Y4PSe2S (space group #10) | r2SCAN | highest phonon energy ħω_max 42 meV
Pr7Pt3 (space group #186) | r2SCAN | highest phonon energy ħω_max 18 meV
Y4TeS3 (space group P63/mmc) | r2SCAN | highest phonon energy ħω_max 39 meV
HfGa2 (space group I41/amd) | r2SCAN | highest phonon energy ħω_max 30 meV
Pd5TlAs (space group #123) | PBEsol + SOC | highest phonon energy ħω_max 32 meV
Ni2Zn3Si (space group #227) | r2SCAN | highest phonon energy ħω_max 56 meV